Calculated properties

| Crystal | Symmetry | Method | Result |
|---|---|---|---|
| MgCu2SiS2Se2 | No. 42 | optB88-vdW | cell volume 660.5 Å³; number of atoms in the cell 32 |
| Rb3Cd7TlIn3Sb13 | No. 8 | r²SCAN+rVV10 | unit cell volume 1776 Å³; number of formula units Z 2 |
| Pr5Ge3O13 | No. 176 | HSE06 hybrid DFT | volume of the conventional unit cell 611.5 Å³; number of atoms in the cell 42 |
| Zr4CoNi3Bi4 | P-43m | r2SCAN meta-GGA | conventional cell volume 241.4 Å³; number of atoms in the cell 12 |
| Pb4SnS2Se3 | No. 160 | r2SCAN meta-GGA | unit-cell volume (hexagonal axes) 836.5 Å³; number of atoms in the cell 30 |
| Hg2SSe | P3m1 | Stillinger-Weber (force field) | volume of the unit cell 106.3 Å³; number of atoms in the cell 4; volume per atom 26.57 Å³ |
| SrBaZrVO6 | No. 216 | r2SCAN meta-GGA | conventional cell volume 524.0 Å³; number of formula units Z 4 |
| NaBC2 | C2 | r2SCAN meta-GGA | cell volume V 158.9 Å³; number of atoms in the cell 16 |